Simulation summary

crystal & space group & system & method & remark & result \\
\hline
V5Rh4Pd & P4/mmm, #123 & - & r2SCAN meta-GGA & - & states at the Fermi level 0.90 per eV per atom \\
Ba3Al2Bi4 & C2/c, #15 & - & r2SCAN+rVV10 & - & energy above hull 30 meV/atom; cohesive energy 3.47 eV/atom; density 6.36 g/cm³; formation energy with spin-orbit coupling -0.744 eV/atom \\
ZnBeGe2N4 & I-4, #82 & antimony incorporated on the germanium sublattice, Wyckoff 2d, x = 0, y = 0.5, z = 0.75, chemical potentials from the competing phases the host would decompose into & r2SCAN with HSE06 band edges & - & formation energy with Fermi level at valence band top (charge +1) 0.49 eV \\
Ti5Si3 on top of BP(001) & - & - & r2SCAN meta-GGA & - & interface energy 1.23 J/m² \\
WPt4Ni3 & I4/mmm, #139 & - & HSE06 hybrid DFT & doubtful: it includes the strain energy of another functional's geometry & energy of formation -0.12 eV/atom \\
LiNb3O8 (lithium triniobate) & C2/c, #15 & - & HSE06 hybrid DFT & - & lowest optical phonon at the zone centre (negative if imaginary) 66.17 cm⁻¹ \\
Sr2MgBiSb(100) surface & Cmc21, #36 & terminated by Sr2MgBiSb over Sr2MgBiSb & r2SCAN+rVV10 & - & filled surface states above valence top 0.13 eV; empty surface states below conduction bottom 0.14 eV; tensile surface stress averaged over directions 0.1 N/m \\
Nb2Ge & I4/mcm, #140 & titanium incorporated on the niobium sublattice, 1 in every 16 substituted & rev-vdW-DF2 & doubtful: it includes the strain energy of another functional's geometry & substitution energy -0.42 eV \\
amorphous La40O60 (at.%) & - & indium incorporated on the lanthanum site, average over sites & r2SCAN meta-GGA & the same calculation in HSE06 failed its lab check; a learned potential made the glass & transition level above valence band (+1/0) 0.04 eV; transition level above valence band (0/-1) 2.79 eV; transition level above valence band (-1/-2) 2.26 eV; transition level above valence band (0/-2) 2.52 eV \\
Bi2Cu2ScO4Te2 & I4/mmm, #139 & - & r2SCAN+rVV10 & - & elastic constant (C11) 148 GPa; elastic constant (C12) 86.1 GPa; elastic constant (C13) 39.8 GPa; elastic constant (C33) 94.9 GPa; elastic constant (C44) 30.6 GPa; elastic constant (C66) 73.1 GPa \\
TiV5W6 & Immm, #71 & - & r2SCAN meta-GGA & - & mean Bader charge (Ti) 1.16 e; mean Bader charge (V) 0.73 e; mean Bader charge (W) -0.80 e \\
Ca2NiNb2O8 & C2/c, #15 & - & r2SCAN+U & - & electron density of states mass 5.0 m_e; effective density of conduction states at 300 K 2.8e+20 per cm³; distance to the next conduction band of its spin 0.00 eV; distance to the conduction bottom of the other spin 0.28 eV; hole mass 4.5 m_e; hole density of states mass 4.0 m_e \\